First-principles data

Calculations on Rb2 S6 Ti1 U2 in C2/m, monoclinic with r2SCAN+rVV10 yield an energy above hull (E_hull) of 38 meV atom⁻¹, an E_coh of 5.08 eV per atom, a density of states at the Fermi level of 0.31 per eV per atom, an unenhanced Sommerfeld coefficient γ of 7.9 mJ/(mol K²), a crystal density of 4.81 g cm⁻³ and an E_form (SOC) of -1.713 eV per atom. Calculations on Au1 P2 in Cmmm, orthorhombic with r2SCAN meta-GGA yield an energy above hull (E_hull) of 56 meV atom⁻¹, an E_coh of 3.48 eV per atom, a density of states at the Fermi level of 0.39 per eV per atom, an unenhanced Sommerfeld coefficient γ of 2.73 mJ/(mol K²), a crystal density of 7.50 g cm⁻³ and an E_form (SOC) of -0.094 eV per atom. Calculations on Ag4 Ba3 In7 in C2/m, monoclinic with r2SCAN meta-GGA yield an energy above hull (E_hull) of 60 meV atom⁻¹, an E_coh of 2.84 eV per atom, a density of states at the Fermi level of 0.54 per eV per atom, an unenhanced Sommerfeld coefficient γ of 17.6 mJ/(mol K²) and a crystal density of 7.17 g cm⁻³. With r2SCAN meta-GGA, we obtain for Ga1 Ge3 Zr4 in Pm, monoclinic an energy above hull (E_hull) of 0.0 meV atom⁻¹, an E_coh of 5.52 eV per atom, a density of states at the Fermi level of 0.42 per eV per atom, an unenhanced Sommerfeld coefficient γ of 8.00 mJ/(mol K²) and a crystal density of 7.18 g cm⁻³. With r2SCAN meta-GGA, we obtain for Al1 Mg1 Zr2 in P4/mmm, tetragonal an energy above hull (E_hull) of 95 meV atom⁻¹, an E_coh of 4.38 eV per atom, a density of states at the Fermi level of 0.89 per eV per atom, an unenhanced Sommerfeld coefficient γ of 8.40 mJ/(mol K²) and a crystal density of 4.74 g cm⁻³. With r2SCAN meta-GGA, we obtain for Pr3 Sn1 in Pm-3m, cubic (remark: 4f levels left out) an energy above hull (E_hull) of 26 meV atom⁻¹, a density of states at the Fermi level of 1.24 per eV per atom, an unenhanced Sommerfeld coefficient γ of 11.64 mJ/(mol K²), a crystal density of 7.23 g cm⁻³ and an E_form (SOC) of -0.513 eV per atom. Calculations on Au1 Pd8 Sn6 in R-3, rhombohedral with r2SCAN meta-GGA yield an energy above hull (E_hull) of 75 meV atom⁻¹, an E_coh of 4.12 eV per atom, a density of states at the Fermi level of 0.37 per eV per atom, an unenhanced Sommerfeld coefficient γ of 13.2 mJ/(mol K²), a crystal density of 10.09 g cm⁻³ and an E_form (SOC) of -0.398 eV per atom. With r2SCAN+rVV10, we obtain for Co2 Nb1 Te3 in P2₁/m, monoclinic an energy above hull (E_hull) of 62 meV atom⁻¹, an E_coh of 4.33 eV per atom, a density of states at the Fermi level of 0.27 per eV per atom, an unenhanced Sommerfeld coefficient γ of 3.84 mJ/(mol K²), a crystal density of 7.14 g cm⁻³ and an E_form (SOC) of -0.280 eV per atom. With r2SCAN meta-GGA, we obtain for BaZn11 in I41/amd an energy above hull (E_hull) of 29 meV atom⁻¹, an E_coh of 1.71 eV per atom, a density of states at the Fermi level of 0.18 per eV per atom, an unenhanced Sommerfeld coefficient γ of 5.0 mJ/(mol K²) and a crystal density of 7.19 g cm⁻³. With r2SCAN meta-GGA, we obtain for Ca3Ta3MoN8 in R-3m an energy above hull (E_hull) of 91 meV atom⁻¹, an E_coh of 6.17 eV per atom, a density of states at the Fermi level of 0.24 per eV per atom, an unenhanced Sommerfeld coefficient γ of 8.5 mJ/(mol K²), a crystal density of 7.69 g cm⁻³ and an E_form (SOC) of -1.231 eV per atom. Calculations on Ga3 Pd1 Si2 Y3 in P-62m, hexagonal with r2SCAN meta-GGA yield an energy above hull (E_hull) of 84 meV atom⁻¹, an E_coh of 4.61 eV per atom, a density of states at the Fermi level of 0.37 per eV per atom, an unenhanced Sommerfeld coefficient γ of 7.92 mJ/(mol K²) and a crystal density of 6.11 g cm⁻³. With r2SCAN meta-GGA, we obtain for ZrNi2Ir in P4/mmm an energy above hull (E_hull) of 4 meV atom⁻¹, an E_coh of 6.09 eV per atom, a density of states at the Fermi level of 0.68 per eV per atom, an unenhanced Sommerfeld coefficient γ of 6.44 mJ/(mol K²), a crystal density of 12.04 g cm⁻³ and an E_form (SOC) of -0.552 eV per atom.